According to r²SCAN, monoclinic Si [#11] has an average Si Bader charge of 0.00 e.
At the r²SCAN level, Hf2TiNiIr2Al3 [Amm2] shows an unscreened plasma energy of the conduction electrons of 1.63 eV, a lowest of the three principal unscreened plasma energies of 0.75 eV, a lowest plasmon energy ħω_pl of 18.19 eV, an absorptance averaged over the solar spectrum in the opaque limit of 43 %, a daylight transmittance of a 10 nm film of 20 % and a width of the hyperbolic frequency range of 0.00 eV.